compound, space group, method, result
La4Sn2As, #122, DFT-r2SCAN, T_Curie 47 K; molecular-field ordering temperature 54 K; paramagnetic Curie temperature θ_p 54 K
Ca2MnGeO6, #14, r2SCAN+U, T_Curie 21 K; molecular-field ordering temperature 27 K; paramagnetic Curie temperature θ_p 27 K; magnon band width 6.3 meV; magnon stiffness constant D 21 meV Å²; exchange stiffness 0.25 pJ/m
V3Mo(PO4)6, P1, r2SCAN+U, T_Curie 25 K; molecular-field ordering temperature 37 K; paramagnetic Curie temperature θ_p 35 K; magnon band width 24 meV; magnon stiffness constant D 70 meV Å²; exchange stiffness 0.19 pJ/m
K3Fe2O4, #43, DFT-r2SCAN, T_Curie 297 K; molecular-field ordering temperature 506 K; paramagnetic Curie temperature θ_p -501 K; magnon band width 72 meV; magnon stiffness constant D 984 meV Å²; exchange stiffness 2.7 pJ/m